First-principles data

Crystal  Symmetry  Method  Result
MgMnO2  R-3m  r²SCAN+U  E_above_hull 18 meV/atom; theoretical density 4.55 g/cm3
HoIrIn  P-62m, #189  r2SCAN meta-GGA  spectral position of the reflectivity minimum 530 nm; reflectivity at the bottom of the spectral dip 45 %